ZrAgTlCl6 in P-31c by r2SCAN+rVV10 -> energy above hull 42 meV/atom, cohesive energy 3.78 eV/atom, density 3.89 g/cm³, formation energy with spin-orbit coupling -1.601 eV/atom